According to PET-OMat-S (machine-learned potential), V2Mn3Al [Cmmm] has a unit cell volume (12 atoms) of 147.0 Å³.